Simulation summary

Ca₂YSbO₆ (Pc)
functional: DFT-r2SCAN
remark: signs depend on the cell's orientation
second-order NLO tensor element d11: 1.20 pm/V
second-order NLO tensor element d32: 1.17 pm/V
second-order NLO tensor element d31: -0.88 pm/V
second-order NLO tensor element d12: -0.65 pm/V
second-order NLO tensor element d13: -0.51 pm/V
second-order NLO tensor element d33: 0.07 pm/V